SevenNet-0 (machine-learned potential) gives CuSiAsO (R3m) a min. optical phonon freq. at Γ (imag. as negative) of 38.72 cm⁻¹.

PET-OMat-S (machine-learned potential) predicts that CoIr2Nb (P4/mmm) has a min. optical phonon freq. at Γ (imag. as negative) of 120.0 cm⁻¹.